First-principles data

r²SCAN gives Cl2Cu3Se2 [P2/m, #10] a mean net atomic charge of Cu from Bader analysis of 0.62 e, a mean net atomic charge of Se from Bader analysis of -0.28 e and a mean net atomic charge of Cl from Bader analysis of -0.64 e.
r²SCAN predicts that potassium pentazolate [Pnma, #62] has a mean net atomic charge of K from Bader analysis of 0.89 e and a mean net atomic charge of N from Bader analysis of -0.18 e.
r²SCAN gives BaAg5Al2 [Immm] a mean net atomic charge of Ba from Bader analysis of 1.26 e, a mean net atomic charge of Ag from Bader analysis of -0.66 e and a mean net atomic charge of Al from Bader analysis of 1.02 e.
r²SCAN gives FeNbNiRh [Pmmm, #47] a mean net atomic charge of Nb from Bader analysis of 1.23 e, a mean net atomic charge of Fe from Bader analysis of 0.10 e, a mean net atomic charge of Ni from Bader analysis of -0.42 e and a mean net atomic charge of Rh from Bader analysis of -0.91 e.